DFT results

Formula	Space group	Theory	Result	measured
YAlCO	R-3m	DFT (r2SCAN)	shear modulus 113 GPa; elastic modulus (E) 275 GPa	-
Co2GeS4	Fd-3m	DFT (r2SCAN)	shear modulus 29.8 GPa; elastic modulus (E) 81.3 GPa; Poisson coefficient 0.36; ρ_calc 4.61 g cm⁻³; bulk modulus −V(∂P/∂V) 100 GPa; universal elastic anisotropy (A_U) 2.1	-
Ir19La5P12	P-62m, #189	DFT (r2SCAN)	shear modulus 78 GPa; elastic modulus (E) 209 GPa	-
Al2Ir2CoFeV2	P-4m2, #115	DFT (r2SCAN)	shear modulus 100 GPa; elastic modulus (E) 260 GPa; Poisson coefficient 0.30; ρ_calc 10.4 g cm⁻³; bulk modulus −V(∂P/∂V) 212 GPa; universal elastic anisotropy (A_U) 0.90	-
HfScCs2O3N	P21/m, #11	r2SCAN+rVV10	shear modulus 30 GPa; elastic modulus (E) 78 GPa	-
FeMnSe2	P-4m2, #115	r2SCAN+rVV10	shear modulus 16.7 GPa; elastic modulus (E) 40.8 GPa; Poisson coefficient 0.22; ρ_calc 5.06 g cm⁻³; bulk modulus −V(∂P/∂V) 22.0 GPa; universal elastic anisotropy (A_U) 1.3	-
IrMoNb6	Amm2, #38	DFT (r2SCAN)	shear modulus 78.1 GPa; elastic modulus (E) 209 GPa; Poisson coefficient 0.34; ρ_calc 10.3 g cm⁻³; bulk modulus −V(∂P/∂V) 215 GPa; universal elastic anisotropy (A_U) 0.50	-
bridgmanite (MgSiO3)	Pnma	r2SCAN+U	shear modulus 177 GPa; elastic modulus (E) 432 GPa	shear modulus = 184.2 GPa (bridgmanite); MgSiO3 (phase not stated): Young's modulus = 90 GPa (ceramic)